Simulation summary

Au1 La4 S1 Se2 in P2/m, monoclinic
functional: r2SCAN+rVV10
NN La–S separation: 2.97 angstrom
NN La–Au separation: 3.01 angstrom
NN La–Se separation: 3.03 angstrom

CuAl2(110)/ScAlN2(010) [wurtzite (10-10)] interface
functional: r2SCAN+rVV10
remark: this method failed a lab check: work of separation
work of interfacial separation: 2.25 J m⁻²